| compound | space group | case | theory | remark | result |
|---|---|---|---|---|---|
| monoclinic HfO2 | P21/c | S on O's site next to interstitial N | HSE | S_O–N_i(-1) can rearrange into a lower defect; S_O–N_i can rearrange into a lower defect; N_i can rearrange into a lower defect; a level of S_O–N_i may be missing | association energy (positive means attraction) for (S_O-N_i) (q = -1) formed from S_O (q = 0) + N_i (q = -1) 0.10 eV |
| alpha-Al2O3 | R-3c, no. 167 | Mg_Al-C_Al pair | HSE | C_Al–Mg_Al(-5) has rearranged away from the named sites; the host may rearrange around C_Al–Mg_Al(-5); some electrons of C_Al–Mg_Al(-5) may be the host's own; C_Al–Mg_Al(-5) may not be converged; the host may rearrange around C_Al(-3) | association energy (positive means attraction) for (C_Al-Mg_Al) (q = -5) formed from C_Al (q = -3) + Mg_Al (q = -1) + e⁻ -0.45 eV |
| wurtzite GaN | - | Si_Ga-Al_Ga pair | HSE | - | association energy (positive means attraction) for Fermi energy at the valence band edge -0.02 eV; association energy (positive means attraction) for Fermi energy at mid-gap -0.02 eV; association energy (positive means attraction) for Fermi energy at the conduction band edge -0.02 eV; association energy (positive means attraction) for neutral pair from neutral constituents -0.02 eV |
| bixbyite In2O3 | Ia-3, no. 206 | F_i-Si_In pair | PBE0 | the host may rearrange around Si_In–F_i(+1); Si_In–F_i can rearrange into a lower defect; F_i can rearrange into a lower defect | association energy (positive means attraction) for (Si_In-F_i) (q = +1) formed from Si_In (q = +1) + F_i (q = 0) 1.05 eV |